Computed values

Crystal & Symmetry & System & Theory & Remark & Result \\
\hline
ZrTiMo2Si4 & Pmm2 & Hf substituting for Zr, 1 in 4 & optB88-vdW & - & density of states within about 0.4 eV of the Fermi level 0.711 states/eV per atom \\
SrCaNiZn & R3m & neutral Ca on the Zn site (CaZn), 28-atom host supercell & HISS & - & density of states within about 0.4 eV of the Fermi level 0.522 states/eV per atom \\
ordered Hf$_{0.5}$Zr$_{0.5}$NbSe$_{3}$Te & Pm & - & HSE06 & - & density of states within about 0.4 eV of the Fermi level 0.404 states/eV per atom \\
Ti$_{2}$ZnAl & P4/mmm & neutral Ti on the Al site (TiAl), 32-atom host supercell & r²SCAN+D3(BJ) & - & density of states within about 0.4 eV of the Fermi level 0.932 states/eV per atom \\
Hf$_{2}$ZrSnS$_{7}$Te & Cm & superlattice with a 1 + 1 repeat & r²SCAN+D3(BJ) & - & density of states within about 0.4 eV of the Fermi level 0.101 states/eV per atom \\
Ta$_{2}$NbVN$_{4}$ & Pmm2 & O substitutional on N (O$_{\mathrm{N}}$) (next to 1 Nb, 3 Ta and 2 V), sublattice concentration 1/16 & PBEsol & - & density of states within about 0.4 eV of the Fermi level 0.134 states/eV per atom \\
Sr$_{2}$Pd$_{3}$CuSb$_{4}$ & P-4m2 & - & r2SCAN & - & density of states within about 0.4 eV of the Fermi level 0.379 states/eV per atom \\
Zr$_{6}$VSb$_{2}$ & P31m & Si substitutional on Sb (Si$_{\mathrm{Sb}}$), sublattice concentration 1/6 & HSE03 & - & density of states within about 0.4 eV of the Fermi level 0.691 states/eV per atom \\
SnSi6CGe6 & Cm & - & PBEsol & - & density of states within about 0.4 eV of the Fermi level 0.088 states/eV per atom \\
VMoPt4Si6 & Pm & neutral N interstitial, 24-atom cell & HSE06 & - & density of states within about 0.4 eV of the Fermi level 0.121 states/eV per atom; spin polarisation near the Fermi level -6.21 %; net spin moment of the cell 0.750 μB; largest spin moment on one atom 0.675 μB \\
Ag$_{3}$SiTe$_{4}$ & Pmn2$_{1}$ & - & r2SCAN & - & density of states within about 0.4 eV of the Fermi level 0.527 states/eV per atom \\
C14 Laves phase TiCr$_{2}$ & - & -3% biaxial (0001) strain at constant perpendicular cell length & r2SCAN & - & density of states within about 0.4 eV of the Fermi level 0.669 states/eV per atom; mean in-plane stress, positive in tension -16.75 GPa \\
HfZr4C5 & C2/m & neutral C vacancy (site 3 of 3), 30-atom cell & HSE06 & - & density of states within about 0.4 eV of the Fermi level 0.105 states/eV per atom \\
Y$_{2}$PtAg & P4/mmm & - & HSE06 & - & density of states within about 0.4 eV of the Fermi level 0.549 states/eV per atom \\
ScGe3BiTe6 & R3m & - & r²SCAN+rVV10 & doubtful: the average over energy may be far from the value at the Fermi level itself, and can even change the other way & density of states within about 0.4 eV of the Fermi level 0.345 states/eV per atom \\
Zr$_{4}$NO & I4$_{1}$md & -3% uniaxial deformation along [001] & LDA & doubtful: the average over energy may be far from the value at the Fermi level itself, and can even change the other way & density of states within about 0.4 eV of the Fermi level 0.521 states/eV per atom \\